Bi$_2$Te$_2$S (R3m, No. 160) / r²SCAN+rVV10 / mean atoms-in-molecules (AIM) basin volume for Bi 25.8 Å³ / mean atoms-in-molecules (AIM) basin volume for Te 38.2 Å³ / mean atoms-in-molecules (AIM) basin volume for S 30.5 Å³
Y2ZnSnGe (Pmmn) / DFT (r2SCAN) / mean atoms-in-molecules (AIM) basin volume for Y 17.2 Å³ / mean atoms-in-molecules (AIM) basin volume for Zn 18.5 Å³ / mean atoms-in-molecules (AIM) basin volume for Sn 35.1 Å³ / mean atoms-in-molecules (AIM) basin volume for Ge 34.0 Å³
AgScP2Se6 (P-31c) / r²SCAN+rVV10 / mean atoms-in-molecules (AIM) basin volume for Ag 20.0 Å³ / mean atoms-in-molecules (AIM) basin volume for Sc 10.9 Å³ / mean atoms-in-molecules (AIM) basin volume for P 14.8 Å³ / mean atoms-in-molecules (AIM) basin volume for Se 30.4 Å³
Zn$_2$Cu$_2$Ba$_3$As$_4$ (P$\bar{3}$m1, No. 164) / r²SCAN+rVV10 / mean atoms-in-molecules (AIM) basin volume for Ba 26.5 Å³ / mean atoms-in-molecules (AIM) basin volume for Cu 18.0 Å³ / mean atoms-in-molecules (AIM) basin volume for Zn 16.3 Å³ / mean atoms-in-molecules (AIM) basin volume for As 29.8 Å³
InAsO3 (Pnma) / DFT (r2SCAN) / mean atoms-in-molecules (AIM) basin volume for In 11.9 Å³ / mean atoms-in-molecules (AIM) basin volume for As 12.7 Å³ / mean atoms-in-molecules (AIM) basin volume for O 12.7 Å³
Ba2AuGa3Ge4 (P-4m2) / DFT (r2SCAN) / mean atoms-in-molecules (AIM) basin volume for Ba 25.7 Å³ / mean atoms-in-molecules (AIM) basin volume for Au 25.2 Å³ / mean atoms-in-molecules (AIM) basin volume for Ga 19.3 Å³ / mean atoms-in-molecules (AIM) basin volume for Ge 23.3 Å³
TiThRa$_2$O$_6$ (Fm$\bar{3}$m, No. 225) / DFT (r2SCAN) / mean atoms-in-molecules (AIM) basin volume for Ra 25.7 Å³ / mean atoms-in-molecules (AIM) basin volume for Th 17.0 Å³ / mean atoms-in-molecules (AIM) basin volume for Ti 7.0 Å³ / mean atoms-in-molecules (AIM) basin volume for O 14.0 Å³
MnTl$_2$Br$_5$ (Cm, No. 8) / r²SCAN+U+rVV10 / mean atoms-in-molecules (AIM) basin volume for Tl 32.6 Å³ / mean atoms-in-molecules (AIM) basin volume for Mn 12.2 Å³ / mean atoms-in-molecules (AIM) basin volume for Br 34.7 Å³